Zr2Ta4Zn3C3 (space group C2/c) / r2SCAN meta-GGA / states at the Fermi level: 0.44 per eV per atom
monoclinic CrRhPt (space group C2/m, monoclinic) / r2SCAN meta-GGA / net magnetic moment: 0.00 μB/atom
trigonal Cu2Al3 (space group P-3m1, trigonal), +2% uniaxial strain along [11-20] / DFT (PBEsol) / density of states within about 0.2 eV of the Fermi level: 0.257 states/eV per atom / energy relative to the unstrained cell: 2.409 meV/atom / uniaxial stress, positive in tension: 2.457 GPa
monoclinic Y2Cu2In3 (space group C2/m, monoclinic) / r2SCAN meta-GGA / reflectance (450 nm): 51 % / reflectance (550 nm): 54 % / reflectance (633 nm): 60 % / reflectance (650 nm): 60 %
tetragonal Ag2InGaS4 (space group I-4, tetragonal) / DD-r2SCANH with spin-orbit coupling / theoretical band gap: 2.17 eV
orthorhombic Pb3SnS2Se2 (space group Cmmm, orthorhombic) / r2SCAN meta-GGA / lattice constant a: 8.540 Å / lattice constant b: 12.10 Å / lattice constant c: 4.269 Å / density: 7.247 g/cm³ / mean distance to the nearest neighbour: 3.004 Å
rhombohedral CsYTe3O8 (space group R-3, rhombohedral) / rev-vdW-DF2 / formation energy: -1.82 eV/atom
triclinic MgV6O5F19 (space group P1, triclinic) / r2SCAN+U+rVV10 / electron mass (along [1−10]): 5.1 m_e
VNi3/c-BN(001) / r2SCAN meta-GGA / interface energy: 3.10 J/m²
orthorhombic ZrVO4 (space group Cmmm, orthorhombic) / r2SCAN+U / largest spin moment within a sphere: 0.83 μB
a-Zr0.67Hf0.25Si0.08O2 / r2SCAN+rVV10 (remark: a learned potential made the glass) / electronic dielectric constant: 4.55 / static dielectric constant: 21.5
Mo7Ag (space group P4/mmm), neutral Mo-on-Ag antisite, 32-atom cell, Mo-rich / r2SCAN meta-GGA / formation energy: -0.07 eV
CaPt2Ga4 (space group Pnma) / r2SCAN meta-GGA / plasma frequency: 4.31 eV / rms Fermi velocity: 5.87 ×10⁵ m/s / resistivity times mean free path: 16.5 ×10⁻¹⁶ Ω m² / lowest plasma frequency: 2.55 eV / highest plasma frequency: 6.08 eV / resistivity times mean free path along best axis: 8.90 ×10⁻¹⁶ Ω m²
trigonal PbGeSi (space group P-3m1, trigonal), +1.2% biaxial strain in the (0001) plane / SCAN / density of states within about 0.2 eV of the Fermi level: 0.483 states/eV per atom
YCo2In (space group Pmma) / DFT (PBEsol) / lattice constant a: 4.956 Å / lattice constant b: 3.941 Å / lattice constant c: 7.053 Å / density: 7.753 g/cm³ / mean distance to the nearest neighbour: 2.529 Å / shortest distance between two atoms: 2.410 Å
tetragonal HfTiPd2Cu2In2 (space group P-4m2, tetragonal) / r2SCAN meta-GGA / mean Bader charge (Hf): 1.62 e / mean Bader charge (Ti): 1.41 e / mean Bader charge (Pd): -1.19 e / mean Bader charge (Cu): -0.50 e / mean Bader charge (In): 0.17 e